| formula | space group | case | method | remark | result |
|---|---|---|---|---|---|
| Cr3N2 | I4/mmm | - | DFT-r2SCAN | - | formation enthalpy -0.61 eV atom⁻¹ |
| La$_4$MnSi$_3$O$_{13}$ | P6$_3$ | - | r2SCAN+U | - | La root mean square displacement (1D RMSD) at 298 K 0.071 Å; Mn root mean square displacement (1D RMSD) at 298 K 0.086 Å; Si root mean square displacement (1D RMSD) at 298 K 0.067 Å; O root mean square displacement (1D RMSD) at 298 K 0.092 Å |
| P substituting for Ge or Si at the SiO$_2$/Si$_{0.75}$Ge$_{0.25}$(001) interface | - | incorporated dose: 1.66x10^14 at/cm2 | DFT-r2SCAN | a nearly equal site gives another shift; energies inside the oxide are probably several eV too high; an idealized interface; this method failed its lab check | relative energy when substituting for Si in the first Si$_{0.75}$Ge$_{0.25}$ atomic layer (main interface site = 0) 2.07 eV; energy at the Si site in bulk SiO$_2$ relative to the main interface site 4.53 eV; energy at the O site in bulk SiO$_2$ relative to the main interface site 1.03 eV |
| Mg6Pt2Au | Immm | - | DFT-r2SCAN | - | mean net atomic charge of Mg from Bader analysis 1.51 e; mean net atomic charge of Pt from Bader analysis -3.20 e; mean net atomic charge of Au from Bader analysis -2.65 e |
| LiAgMnI$_4$ | I$\bar{4}$ | - | r2SCAN+U+rVV10 shifted to the HSE06 gap | - | direct absorption edge (α = 1 μm⁻¹) 3.87 eV; computed absorption threshold measured from the band-gap energy 0.06 eV; direct absorption edge (α = 10 μm⁻¹) 4.47 eV; direct absorption coefficient at 589 nm 0.00 per μm; photovoltaic efficiency limit of a 0.5 μm film from direct optical transitions 0.1 % |
| TaW$_3$O$_9$F$_3$ | R32 | - | DFT-r2SCAN | - | photon-energy span of the optically clear window above the lowest-lying plasmon mode 0.08 eV; spectral width of the hyperbolic region 0.00 eV; chroma C* 20; color coordinate L* 41; a* (redness/greenness) 4; yellowness (b*) 20 |
| Ir$_2$CuPtAl$_4$ | C222 | - | DFT-PBEsol | - | lowest q = 0 optical phonon frequency ν$_{opt}$ (minus sign if imaginary) 82.74 cm-1 |
| Fr$_2$MoBr$_6$ | Fm$\bar{3}$m | - | r2SCAN+U+rVV10 | - | conduction-band effective mass 4.80 m₀ |
| Ti$_2$TaCo$_3$ | P4/mmm | - | DFT-r2SCAN | - | shear elastic modulus 86.6 GPa; Young's modulus 224 GPa; Poisson ratio 0.29; density ρ 9.15 g cm⁻³; bulk modulus 179 GPa; universal anisotropy index (5G_V/G$_R$ + K$_V$/K$_R$ − 6) 0.03 |
| AuBiAs | P2$_1$3 | neutral gold antisite on the bismuth site, 24-atom supercell, elemental reference states | DFT-HSE06 | doubtful: it includes the strain energy of another functional's geometry | energy of formation 1.01 eV |
| Y$_2$CoGe | Amm2 | - | DFT-r2SCAN | - | ħω_p 2.32 eV; Fermi-surface rms average of v$_F$ 2.76 ×10⁵ m/s; ρ·λ 27.4 ×10⁻¹⁶ Ω m²; ω$_p$,min 1.57 eV; maximum Drude plasma frequency 2.73 eV; figure of merit ρλ along the optimal transport axis 21.5 ×10⁻¹⁶ Ω m² |
| La3WC3 | Cmcm | - | DFT-r2SCAN | - | L* (CIELAB colour) 70; CIELAB a* (+ red, − green) 1; CIELAB b* 3; C* (CIELAB color) 3 |